According to MACE-MPA-0 (machine-learned potential), W$_2$GaC (P6$_3$/mmc) (at 3 GPa) (remark: without LO-TO splitting) has a maximum zone-center phonon frequency (no LO-TO splitting) of 406 1/cm.
According to HSE06, C$_6$H$_5$NS$_4$ (P2$_1$/c) has a computed electronic band gap of 3.0 eV.